Computed values

Calculations on AgRuF6 (space group R-3) with r2SCAN meta-GGA yield a net moment of 0.00 μB per atom.